Task: estimate the DFT (PBEsol) result for AuInSb2 (Pmm2).
Answer: density 9.806 g/cm³, mean distance to the nearest neighbour 3.051 Å, lattice constant a 3.178 Å and mean distance from the Sb site to its first shell of neighbours 3.319 Å

Task: estimate the r2SCAN meta-GGA result for NbVO5 (Pmn2_1, orthorhombic).
Answer: density 4.05 g/cm³, energy above competing phases 69 meV/atom and cohesive energy 6.27 eV/atom

Q: What does r2SCAN meta-GGA give for La8Ni4Br7 (C2/m, monoclinic)?
A: The density is 6.00 g/cm³, the energy above competing phases is 6 meV/atom, the cohesive energy is 4.46 eV/atom and the states at Fermi level is 0.26 per eV per atom.

Q: What does r2SCAN meta-GGA give for Ba2CuAu3Ga4 (P-4m2, tetragonal)?
A: The density is 9.00 g/cm³.

Q: What does r2SCAN meta-GGA give for Sm3IrIn5 (P-62m, hexagonal)?
A: The density is 8.85 g/cm³, the energy above competing phases is 17 meV/atom and the states at Fermi level is 0.21 per eV per atom.

Task: estimate the r2SCAN meta-GGA result for Ra2Zr6N9 (P2_1/c, monoclinic).
Answer: density 7.09 g/cm³, energy above competing phases 10 meV/atom, cohesive energy 6.35 eV/atom and states at Fermi level 0.30 per eV per atom

Q: What does r²SCAN+D3(BJ) give for CuAgBrCl3 (P1)?
A: The density is 4.238 g/cm³, the lattice constant a is 7.044 Å, the lattice constant b is 7.059 Å and the lattice constant c is 7.430 Å.

Q: What does a learned potential give for amorphous Si74Y21Ta5 oxide?
A: The density is 3.061 g/cm³, the number density is 67.933 atoms/nm³ and the mean coordination of the cations is 4.518.

Task: estimate the r2SCAN meta-GGA result for Mg2Zn2Ta2O9 (P-3c1, trigonal).
Answer: density 7.01 g/cm³, energy above competing phases 28 meV/atom and cohesive energy 5.89 eV/atom

Task: estimate the r²SCAN+rVV10 result for amorphous Ge44S31Se7Te18 (remark: a learned potential made the glass).
Answer: density 4.302 g/cm³, Young's modulus 27.678 GPa, mean coordination 2.847, mean bond length 2.447 Å and formation energy -0.118 eV/atom

Q: What does r²SCAN+rVV10 give for amorphous Al0.73Zr0.1Si0.09Li0.08O1.515 (remark: a learned potential made the glass)?
A: The density is 3.30 g/cm³.

Q: What does r2SCAN meta-GGA give for VMo2 (P-3m1, trigonal)?
A: The density is 9.09 g/cm³, the energy above competing phases is 14 meV/atom, the cohesive energy is 5.43 eV/atom and the states at Fermi level is 0.52 per eV per atom.

Task: estimate the r2SCAN meta-GGA result for CsTa6Si6N15F (P-6).
Answer: density 7.15 g/cm³, energy above competing phases 93 meV/atom, cohesive energy 6.46 eV/atom and states at Fermi level 0.23 per eV per atom

Q: What does r²SCAN+rVV10 give for amorphous Si0.7La0.21Al0.09OxNy (N/(N+O) = 0.6) (remark: a learned potential made the glass)?
A: The density is 3.869 g/cm³, the Young's modulus is 134.672 GPa, the mean coordination of the cations is 4.565, the mean bond length is 1.991 Å and the formation energy is -1.986 eV/atom.

Task: estimate the r2SCAN meta-GGA result for Na2W2O7 (P2_1/c, monoclinic).
Answer: density 5.96 g/cm³, energy above competing phases 6 meV/atom and cohesive energy 5.79 eV/atom

Q: What does r2SCAN meta-GGA give for In2Al3N5 (P2_1, monoclinic)?
A: The density is 5.18 g/cm³, the energy above competing phases is 15 meV/atom and the cohesive energy is 4.96 eV/atom.

Task: estimate the r²SCAN+rVV10 result for amorphous As11S11Sb17Se61.
Answer: density 4.533 g/cm³ and mean bond length 2.484 Å

Q: What does r²SCAN+rVV10 give for ZnAg2C2O6 (P-3)?
A: The density is 5.173 g/cm³, the mean distance to the nearest neighbour is 1.549 Å, the lattice constant a is 5.073 Å, the lattice constant c is 5.777 Å and the mean distance from the Zn site to its 6 nearest neighbours is 2.098 Å.

Task: estimate the r2SCAN meta-GGA result for CaCo7Si3 (P4/nmm, tetragonal).
Answer: density 6.33 g/cm³, energy above competing phases 24 meV/atom, cohesive energy 4.78 eV/atom and states at Fermi level 0.41 per eV per atom

Q: What does r²SCAN+rVV10 give for Er3CoBr3 (I4_132, cubic) (no spin)?
A: The density is 7.57 g/cm³ and the states at Fermi level is 0.376 per eV per atom.

Q: What does r2SCAN meta-GGA give for LuPtF7 (P2_1/c, monoclinic)?
A: The density is 6.88 g/cm³, the energy above competing phases is -54 meV/atom and the cohesive energy is 4.60 eV/atom.

Task: estimate the HSE06 hybrid DFT result for NaLiPbGeBr3Cl3 (R3, rhombohedral) (1 + 1 superlattice).
Answer: density 3.651 g/cm³, mean distance to the nearest neighbour 2.589 Å, lattice constant a 7.279 Å, lattice constant c 19.50 Å, mean distance from Cl to its 4 nearest neighbours 2.819 Å and mean distance from Br to its 4 nearest neighbours 2.952 Å

Task: estimate the r2SCAN meta-GGA result for LaTcO5 (Cc).
Answer: density 4.88 g/cm³, energy above competing phases 62 meV/atom and cohesive energy 5.75 eV/atom

Task: estimate the r2SCAN meta-GGA result for Co3B4 (Immm, orthorhombic).
Answer: density 6.86 g/cm³, energy above competing phases 137 meV/atom, cohesive energy 5.64 eV/atom and states at Fermi level 0.31 per eV per atom